Sm4SbSe3 (I4/mmm); r²SCAN; conventional cell volume: 480.5 Å³; number of formula units Z: 2
Sr2LaTaO6 (C2/m); GGA-PBEsol; cell volume (20 atoms): 298.4 Å³
Ga3Al2P3Sb2 (R3m); GGA-PBEsol; conventional cell volume (hexagonal axes, 30 atoms): 704.3 Å³; volume per atom: 23.48 Å³
TiTaCo3Al3 (P-4m2); PET-OMat-S (machine-learned potential); unit cell volume: 109.6 Å³; number of formula units Z: 1